When Y<sub>2</sub>Co<sub>2</sub>Sn<sub>2</sub>C [No. 12] is calculated with r²SCAN, the total DOS at the Fermi energy calculated with SOC is 0.53 per eV per atom.
When Sr2PtP2 [C2/m] is calculated with r²SCAN, the total DOS at the Fermi energy calculated with SOC is 0.29 per eV per atom.
We ran r²SCAN on Sr<sub>2</sub>NiPt<sub>3</sub>Sb<sub>4</sub> [No. 115] and found that its total DOS at the Fermi energy calculated with SOC is 0.55 per eV per atom.
When La<sub>2</sub>UPuN<sub>4</sub> [No. 10] is calculated with r²SCAN, the total DOS at the Fermi energy calculated with SOC is 0.47 per eV per atom.
We ran r²SCAN on Ir4Ge5 [P21/m] and found that its total DOS at the Fermi energy calculated with SOC is 0.17 per eV per atom.
When Ni6AuZn5 [P2/m] is calculated with r²SCAN, the total DOS at the Fermi energy calculated with SOC is 0.34 per eV per atom.
When MnPt<sub>2</sub>Au [No. 139] is calculated with r²SCAN, the total DOS at the Fermi energy calculated with SOC is 0.57 per eV per atom.
We ran r²SCAN on La<sub>2</sub>RhPt<sub>7</sub>Ge [No. 38] and found that its total DOS at the Fermi energy calculated with SOC is 0.46 per eV per atom.